Q: What does HSE06 give for tetragonal Sn2PtEuSi (space group I4mm)?
A: The mean density of states in a window of roughly ±0.2 eV centred on EF is 0.224 states/eV per atom, the spin polarisation in the vicinity of the Fermi level is 3.07 %, the isotropic shear modulus μ (Hill approximation) is 40.19 GPa, the E_Hill is 103.5 GPa, the C11 is 131.2 GPa and the C12 is 46.26 GPa.

Q: What does r²SCAN give for Sr6HfO8 (space group Fm-3m) (at 600 K)?
A: The κph is 2.5 W/mK, the phonon thermal conductivity of the isotopically pure crystal is 2.5 W/mK, the lattice thermal conductivity including grain-boundary scattering (100 nm grains) is 1.9 W/mK, the phononic thermal diffusivity is 1.1 mm²/s, the CV/V is 2.30 MJ/(m³ K) and the anharmonic phonon linewidth as a percentage of phonon frequency (weighted by heat capacity) is 6.3.

Task: estimate the r²SCAN result for Ba3SrGa3 (space group P63/mmc).
Answer: electric field gradient Vzz at Sr 2.71 ×10²¹ V/m², Sr quadrupolar asymmetry parameter ηQ 0.00, magnitude of e²qQ/h at the Sr site 20.0 MHz and position of the highest-frequency peak in the strontium NQR spectrum 3.34 MHz

Q: What does r2SCAN+rVV10 give for hexagonal GaNi3Te2 (space group P63/mmc)?
A: The electric field gradient Vzz at Ga is 16.0 ×10²¹ V/m², the Ga quadrupolar asymmetry parameter ηQ is 0.00, the magnitude of e²qQ/h at the Ga site is 66.1 MHz, the position of the highest-frequency peak in the gallium NQR spectrum is 33.1 MHz, the electric field gradient Vzz at Te is -4.38 ×10²¹ V/m² and the Te quadrupolar asymmetry parameter ηQ is 0.00.

Task: estimate the r²SCAN result for antimony-121 Mössbauer spectra of tetragonal Ti2SrSb2O (space group P4/mmm).
Answer: Sb quadrupolar asymmetry parameter ηQ 0.00

Q: What does r²SCAN give for Sr2MgAu3Zn4 (space group P-4m2)?
A: The DOS at the Fermi level (SOC included) is 0.50 per eV per atom.

Q: What does DD-r2SCANH give for InAlPAs (space group P3m1) (at 3 GPa)?
A: The computed energy band gap is 2.27 eV.

Task: estimate the r²SCAN result for tetragonal AuPt4Pd5 (space group P4/mmm).
Answer: average partial charge on palladium by Bader partitioning 0.13 e, average partial charge on platinum by Bader partitioning -0.13 e and average partial charge on gold by Bader partitioning -0.09 e